Simulation summary

DFT (r2SCAN) run on BiSn4PTe4(100) surface [Pnma, no. 62] finished: surface formation energy = 0.12 J m⁻²
hybrid DFT (HSE06) run on VCu2(10-11) surface [P6/mmm, no. 191], thickness t = 10.0 Å (remark: doubtful: it includes the strain energy of another functional's geometry) finished: surface formation energy = 1.78 J m⁻²